Computed values

Q: What does r2SCAN give for AgAuSn (R3̄m, no. 166)?
A: The L* (CIELAB colour) is 80, the CIE a* is 5, the colour coordinate b* is 2 and the C* value in CIELAB color space is 5.

Q: What does r2SCAN give for Y4HfRh5 (P4/mmm) (+1.5% uniaxial strain along [001])?
A: The lattice parameter a is 3.324 Å, the lattice constant c is 17.66 Å, the mass density is 8.922 g/cm3, the avg. NN distance rNN is 2.891 Å, the minimum distance from Hf to its nearest neighbors is 2.795 Å and the longest Hf–X distance (X = first-shell neighbor) is 2.795 Å.

Q: What does r2SCAN + spin-orbit coupling give for CoNiAl₂ (P4/mmm, no. 123)?
A: The orbital magnetic moment of nickel with spins along c is 0.002 μ_B and the orbital magnetic moment of nickel with spins along the a axis is 0.005 μ_B.

Task: estimate the r2SCAN with HSE06 band edges result for N on Sb's site in half-Heusler ScPtSb (F-43m) (remark: further charges may be stable).
Answer: transition level ε(2−/1−) measured from the VBM 0.27 eV, transition level ε(2−/1−) measured down from the CBM 0.67 eV, transition level ε(3−/2−) measured from the VBM 0.46 eV, transition level ε(3−/2−) measured down from the CBM 0.48 eV, transition level ε(4−/3−) measured from the VBM 0.55 eV and transition level ε(4−/3−) measured down from the CBM 0.39 eV

Q: What does PBE give for gaspéite (NiCO₃)?
A: The lattice parameter a is 4.635 Å and the lattice constant c is 14.882 Å.
In experiments on it, a = 4.612, c = 14.735 Å (calcite type).

Task: estimate the r2SCAN result for Y₄In₅Ga₂ (P2/m, no. 10) (remark: metallic, and in good metals electrons carry most of the heat).
Answer: bulk modulus divided by modulus of rigidity 2.24, longitudinal speed of sound 3.84 km s⁻¹, speed of sound (transverse waves) 2.03 km s⁻¹, average sound velocity 2.27 km s⁻¹, Debye temperature θD 232 K and κph,min 0.52 W/mK

Q: What does r2SCAN+rVV10 with HSE06 band edges give for the rhombohedral LaAlO₃ (0001)/hexagonal BeO (0001)B interface, fit 2?
A: The band offset VBM(LaAlO₃) − VBM(BeO) is -0.0872 eV and the band offset CBM(LaAlO₃) − CBM(BeO) is -4.44 eV.

Q: What does r2SCAN+U give for elpasolite Cs₂KCrF₆?
A: The average phonon frequency of the Cs atoms is 64 1/cm, the average phonon frequency of the K atoms is 157 1/cm, the average phonon frequency of the Cr atoms is 338 1/cm and the average phonon frequency of the F atoms is 260 1/cm.

Q: What does r2SCAN+rVV10 give for Ti4GeC2S (P-6m2)?
A: The formation energy is -1.22 eV per atom.

Q: What does r2SCAN give for MoNiGa (Imma, no. 74)?
A: The formation energy is -0.25 eV per atom.

Task: estimate the r2SCAN result for Y₆P₅Se (C2/m, no. 12).
Answer: elastic stiffness C44 77.5 GPa, elastic stiffness C55 76.8 GPa, elastic stiffness C66 64.1 GPa, elastic stiffness C15 -17.9 GPa, elastic stiffness C25 19.1 GPa and elastic stiffness C35 0.5 GPa

Task: estimate the r2SCAN+U result for Mg₄MnO₅ (C2/m, no. 12).
Answer: Mg RMS displacement per axis at 0 K 0.048 Å, Mn RMS displacement per axis at 0 K 0.040 Å and O RMS displacement per axis at 0 K 0.052 Å

Q: What does r2SCAN give for K₂TaH₇ (C2/c, no. 15)?
A: The K-site Vzz is 1.42 ×10²¹ V/m², the EFG asymmetry parameter η at the K site is 0.20, the abs(CQ) for K is 2.07 MHz, the highest nuclear quadrupole resonance frequency of potassium is 1.04 MHz, the Ta-site Vzz is 33.7 ×10²¹ V/m² and the EFG asymmetry parameter η at the Ta site is 0.27.

Q: What does r2SCAN give for V3CrIr4 (Cmmm)?
A: The G-modulus is 130 GPa, the modulus of elasticity is 334 GPa, the Poisson's ratio (μ) is 0.29, the mass density is 14.8 g/cm3, the incompressibility K is 260 GPa and the elastic anisotropy (universal index) is 0.97.

Task: estimate the HSE06 result for the S–vacancy complex (S_P–V_P) in zinc blende GaP (F4̄3m, no. 216) (remark: S_P–v_P(-1) can rearrange into a lower defect; the host may rearrange around S_P–v_P(-1); S_P–v_P can rearrange into a lower defect).
Answer: total magnetic moment in charge state -1 1 μ_B

Task: estimate the r2SCAN result for Cs₂HfO₃ (Cmcm, no. 63).
Answer: conduction-band density-of-states effective mass 1.0 m_e, conduction band effective density of states Nc at 300 K 2.7e+19 cm⁻³, gap to the next-higher conduction band 0.45 eV, effective mass of holes 4.1 m_e, effective hole mass for density of states calculations 7.4 m_e and NV (300 K) 5.1e+20 cm⁻³

Q: What does r2SCAN give for Ge₄S₇O (P1, no. 1)?
A: The mean high-frequency relative permittivity is 5.220 and the direction-averaged n(0) is 2.285.

Task: estimate the r2SCAN result for Ca4TlPb3 (P4/mmm).
Answer: bulk elastic modulus 38 GPa

Task: estimate the PBEsol+DMFT result for Ta₂TiSiC₄ (P3m1, no. 156).
Answer: maximum long-time d-shell magnetic moment in the paramagnetic phase 0.101 μ_B, max. instantaneous d moment 1.476 μ_B and quasiparticle mass enhancement 1/Z 1.048

Task: estimate the r2SCAN result for PdGaSi (F-43m).
Answer: ratio of absorption cross-section to particle volume for a small sphere suspended in water at wavelengths of 400 to 700 nm 16 μm²/μm³ and ratio of absorption cross-section to particle volume for a small sphere suspended in water at wavelengths of 700 to 1350 nm 6.0 μm²/μm³

Q: What does r2SCAN with HSE06 band edges give for H in an interstitial position in double perovskite Ba₂InSbO₆?
A: The transition level ε(0/1+) measured from the VBM is 2.61 eV and the transition level ε(0/1+) measured down from the CBM is 0.01 eV.

Q: What does r2SCAN+rVV10 shifted to the HSE06 gap give for RbNbOI₄ (C2, no. 5)?
A: The long-wavelength index of refraction is 2.39, the ε_inf is 5.71, the RI at 589 nm is 2.79, the long-wavelength Δn is 0.488, the birefringence Δn at 589 nm is 0.969 and the threshold energy for direct absorption of 1 per micrometer is 1.82 eV.

Q: What does HSE06 give for NbSTe (F4̄3m, no. 216)?
A: The average volume per atom is 24.6 Å³/atom.

Q: What does r2SCAN give for Cs₂NaAgF₆ (Fm3̄m, no. 225)?
A: The Cs RMS displacement per axis at 298 K is 0.116 Å, the Na RMS displacement per axis at 298 K is 0.118 Å, the Ag RMS displacement per axis at 298 K is 0.088 Å and the F RMS displacement per axis at 298 K is 0.128 Å.